## actinium silver plutonium oxide (Ac2AgPuO8) [P-1]
DFT-r2SCAN results
average Ag Bader charge: 1.13 e
average Ac Bader charge: 2.34 e
average Pu Bader charge: 2.76 e
average O Bader charge: -1.07 e

## Ba2TaS2Se2 [I4/mmm]
r²SCAN+rVV10 results
average DOS within approximately ±0.4 eV of the Fermi level: 0.365 states/eV per atom

## tetragonal Pd4S(001)/tetragonal Sr2ZnN2(110)
r²SCAN+rVV10 with HSE06 band edges results
remark: this method failed a lab check: a barrier's change between two metals on one substrate
electron barrier height: 0.65 eV
hole barrier height: 0.97 eV

## lead diselenide (PbSe2) [Pa-3], Se-site P, in the growth that favours it most
r²SCAN+rVV10 with HSE06 band edges results
remark: further charges may be stable
ΔHf (EF = E_VBM + Eg/2): 0.21 eV

## cubic ZrRu(110)/cubic ZrOS(110) interface
r²SCAN+rVV10 results
remark: this method failed a lab check: work of separation
work of separation per unit area: 2.32 J/m2

## intermetallic MgZrAu4 [C2/m]
DFT-r2SCAN results
4d-projected electron count per Zr site in the occupied bands: 3.2
centre of gravity of the occupied Zr 4d states with respect to the Fermi energy: -2.94 eV
5d-projected electron count per Au site in the occupied bands: 9.7
centre of gravity of the occupied Au 5d states with respect to the Fermi energy: -4.92 eV

## silver zinc scandium chloride (AgZnScCl6) [P-31c]
DFT-r2SCAN results
distance to the convex hull: 23 meV atom⁻¹
atomisation energy per atom: 3.46 eV/atom
calculated density: 3.43 g/cc

## FeTaMoO6 [P42nm]
r²SCAN+U and HSE06 results
maximum thickness-shear electromechanical coupling coefficient k²: 1.8 %
maximum e31,f of a clamped film: 0.98 C/m2
highest piezoelectric harvester figure of merit: 2.4 GPa